DFT results

Within DFT-r2SCAN, monoclinic EuH2O7P2 (No. 15) is found to have a magnetization M of 0.58 μB per atom.